- ordered Zr0.25Ti0.75S2 (R-3m, rhombohedral): r²SCAN lattice constant a 6.966 Å, lattice constant c 17.77 Å, density 3.277 g/cm³, mean distance to the nearest neighbour 2.445 Å, shortest distance from Zr to its first shell of neighbours 2.550 Å, longest distance from Zr to its first shell of neighbours 2.550 Å
- C2H8ClN5O (P-1), at 6 GPa: HSE06+D3 lattice constant a 5.565 Å, lattice constant b 5.829 Å, lattice constant c 8.446 Å, density 1.934 g/cm³, mean distance to the nearest neighbour 1.131 Å, shortest distance from O to its first shell of neighbours 0.975 Å
- RbKNaSb (P63mc, hexagonal): HSE lattice constant a 5.675 Å, lattice constant c 11.43 Å, density 2.806 g/cm³, mean distance to the nearest neighbour 3.498 Å
- CsSnFBr2 (P21/m), at 3 GPa: HSE lattice constant a 8.252 Å, lattice constant b 4.268 Å, lattice constant c 8.396 Å, density 5.063 g/cm³, mean distance to the nearest neighbour 2.588 Å, shortest distance from Br to its first shell of neighbours 2.941 Å
- MgCdZnTe3 (Imm2, orthorhombic), chlorine-on-tellurium substitution (next to 2 Mg and 2 Zn), sublattice concentration 1/15: r²SCAN lattice constant a 4.531 Å, lattice constant b 4.551 Å, lattice constant c 19.15 Å, mean distance from the doped site to its 4 nearest neighbours 3.025 Å, change in volume per atom 1.419 %
- Ru2B3 (P63/mmc, hexagonal), pressurized to 15 GPa: r²SCAN lattice constant a 2.860 Å, lattice constant c 12.65 Å, density 8.691 g/cm³, mean distance to the nearest neighbour 2.024 Å, shortest distance from Ru to its first shell of neighbours 2.157 Å, longest distance from Ru to its first shell of neighbours 2.160 Å; vs measured: Ru2B3 (hexagonal, P63/mmc) at ambient pressure: a = 2.905, c = 12.81 Å, density = 8.32 g/cm³ (theoretical density from lattice)
- scheelite-type potassium periodate: revPBE lattice constant a 6.022 Å, lattice constant c 13.786 Å; vs measured: a = 5.75, c = 12.63 Å (tetragonal)
- V3Ni2 (I4/mmm), +2% uniaxial strain along [001]: r²SCAN lattice constant a 2.487 Å, lattice constant c 19.45 Å, density 7.459 g/cm³, mean distance to the nearest neighbour 2.487 Å, shortest distance from Ni to its first shell of neighbours 2.487 Å, longest distance from Ni to its first shell of neighbours 2.605 Å